Simulation summary

TaCo6Si6 (P6/mmm) / r²SCAN+rVV10 / unit cell volume 148.4 Å³ / number of formula units Z 1
In2Y4O9 (Cm) / r2SCAN meta-GGA / unit cell volume (30 atoms) 399.8 Å³ / volume per atom 13.33 Å³
GaMnCo2 (Pm-3m) / r2SCAN meta-GGA / conventional cell volume (16 atoms) 187.1 Å³
SbSeCl (C2/m) / BEEF-vdW / conventional cell volume 375.4 Å³ / number of atoms in the cell 12